According to DFT (PBEsol), Zr2PdAl3 (space group No. 166) has a resistivity times mean free path, ρλ (along c) of 12.31 10⁻¹⁶ Ω m², a Poisson's ratio (Hill average) of 0.260, a longitudinal speed of sound in a polycrystal of 6.280 km/s, a transverse speed of sound in a polycrystal of 3.578 km/s and an elastic Debye temperature of 460.3 K.
At the r2SCAN meta-GGA level, CaLu2AlO (space group No. 123) (at the lattice parameters of CaY2AlO) shows a resistivity times mean free path, ρλ (along c) of 19.61 10⁻¹⁶ Ω m².